First-principles data

IrNi3Ge2Si2 [Pm], +2.4% uniaxial strain along [001] / r²SCAN / maximum first-shell bond length around nickel 2.904 Å / mean transverse strain ε_trans -0.736 %